Simulation summary

Formula & Space group & Case & Theory & Remark & Result \\
\hline
Gd2VZnAs2O2 & P-4m2 & - & r2SCAN & - & C_abs/V of a small sphere in water (400–700 nm) 5.1 μm²/μm³; C_abs/V of a small sphere in water (700–1350 nm) 7.4 μm²/μm³ \\
MnCo3C & Pm-3m & - & r2SCAN & - & shear elastic modulus 91.2 GPa; Young's modulus 239 GPa; negative ratio of transverse to axial strain 0.31; calculated density 7.68 g/cc; bulk modulus B 212 GPa; elastic anisotropy index Aᵁ 0.04 \\
Sc4PdAg2Ga & R-3m & - & r2SCAN & - & electron occupation of the 4s subshell per gallium atom 1.3; occupied Ga 4s band centre relative to EF -6.51 eV; electron occupation of the 4p subshell per gallium atom 2.9; occupied Ga 4p band centre relative to EF -2.23 eV \\
YNi9Si3 & C2/m & - & r2SCAN & - & interband part of Im ε(ω) at a photon energy of 3 eV 9.9; interband part of Im ε(ω) at a photon energy of 5 eV 6.5 \\
HfZrO4 & P21 & sodium-on-zirconium substitution, in the growth regime where the defect forms most readily & r²SCAN with HSE06 band edges & - & defect formation energy of the -1 charge state for EF at the valence band edge 5.91 eV; defect formation energy of the -2 charge state for EF at the valence band edge 7.21 eV; defect formation energy of the -3 charge state for EF at the valence band edge 8.61 eV \\
post-perovskite CaRuO3 & - & - & r2SCAN & - & average Bader volume per Ca atom 10.7 Å3; average Bader volume per Ru atom 10.8 Å3; average Bader volume per O atom 11.4 Å3 \\
In2AlBAs4 & Amm2 & under biaxial strain of +2.25% in the (001) plane & r2SCAN & - & maximum distance from B to its first-shell neighbors 2.356 Å; lattice strain Δd/d0 of the (001) planes -2.179 % \\
Y2Ta2GeSi & P4mm & - & PBEsol & - & lowest zone-center optical phonon frequency (negative if imaginary) 116.0 cm⁻¹; phonon-limited in-plane resistivity ρab at room temperature 61.53 μΩ·cm; c-axis resistivity due to electron-phonon scattering at room temperature 76.09 μΩ·cm; electron-phonon coupling constant λ 0.467; electronic mean free path ℓ at room temperature 2.852 nm \\
ZnAl2SnO5 & C2/m & - & r²SCAN+rVV10 & - & net spin moment 0.00 μB/atom \\
CePaC2 (10-14) & R-3m & - & r2SCAN & - & work function Φ 2.28 eV \\
LaYSbO2 & I4mm & - & r2SCAN & - & unscreened Drude plasma energy 4.38 eV; lowest unscreened intraband plasma energy over electric-field directions 0.26 eV; lowest-energy plasmon 2.14 eV; above-plasmon transparency window width 0.65 eV; solar-weighted absorptance of an optically thick sample 52 %; visible light transmittance of a 10 nm film 93 % \\
YAuSnS3 & Pnma & - & r2SCAN & - & mean on-site force constant Φii of Y 125 N/m; mean on-site force constant Φii of Au 118 N/m; mean on-site force constant Φii of Sn 71 N/m; mean on-site force constant Φii of S 117 N/m \\
LiPuClF4 & C2/m & - & r2SCAN & - & electron effective mass for density of states calculations 26 m₀; NC (300 K) 3.4e+21 per cm³; splitting between the lowest CB and the next like-spin CB 0.05 eV; effective hole mass 13 m₀; m*_DOS,h 16 m₀; effective DOS Nv (T = 300 K) 1.5e+21 per cm³ \\
LaNi2Cu2 & I4/mmm & - & r2SCAN & - & unscreened Drude plasma energy 4.08 eV; lowest unscreened intraband plasma energy over electric-field directions 3.65 eV; lowest-energy plasmon 11.12 eV; solar-weighted absorptance of an optically thick sample 41 %; visible light transmittance of a 10 nm film 20 %; width of the photon-energy range with hyperbolic dispersion 0.00 eV \\
K2GeAs2 & Ibam & Sb on Ge's site & r²SCAN+rVV10 with HSE06 band edges & - & (+/0) CTL above the VBM 0.70 eV; (+/0) CTL below the CBM 0.88 eV; (0/−) CTL above the VBM 1.21 eV; (0/−) CTL below the CBM 0.37 eV \\
Hf3GeO8 & P-43m & N on O's site, site 4e at 0.2 0.2 0.2, in the growth that favours it most & r²SCAN with HSE06 band edges & further charges may be stable & defect formation energy of the 0 charge state for EF at the valence band edge 3.23 eV; defect formation energy of the -1 charge state for EF at the valence band edge 4.85 eV \\
WAs2O8 & C2/m & - & r²SCAN+rVV10 & - & electron occupation of the 5d subshell per tungsten atom 3.1; occupied W 5d band center relative to the valence band maximum -4.28 eV; electron occupation of the 4s subshell per arsenic atom 0.5; occupied As 4s band center relative to the valence band maximum -9.17 eV; electron occupation of the 4p subshell per arsenic atom 1.2; occupied As 4p band center relative to the valence band maximum -5.11 eV \\
Au(111) on Ta2O5(100) (B-type pentoxide structure) & - & - & r²SCAN+rVV10 & - & equilibrium interfacial distance d0 2.52 Å \\
Ba2Mg3F10 (11-1) & C2/m & - & r2SCAN & - & surface energy γ 0.73 J/m^2 \\
MnRh3Al2 & P4/mmm & - & r2SCAN & - & largest spin magnetic moment in an atom-centered sphere 3.98 μB \\
scheelite-type KIO4 & - & - & r2SCAN & - & highest phonon frequency ω_max 884 cm⁻¹; highest Γ-point LO phonon wavenumber 884 cm⁻¹; average phonon frequency 329 cm⁻¹; Debye temperature θD from the average phonon frequency 631 K; widest gap in the phonon density of states 463 cm⁻¹; zero-point energy 61.1 meV per atom \\
KCrH2F6 & C2/c & - & HSE06 & - & calculated minimum direct band gap 5.38 eV \\
1T-ZrS2 & - & for T = 300 K & r²SCAN+rVV10 & - & median group velocity of heat-carrying phonons along the direction of highest thermal conductivity 3.1 km/s; median relaxation time of heat-carrying phonons along the highest-κ direction 17 ps \\
Pd on GaN(0001) & - & - & r2SCAN & - & interface energy per unit area -0.09 J/m^2 \\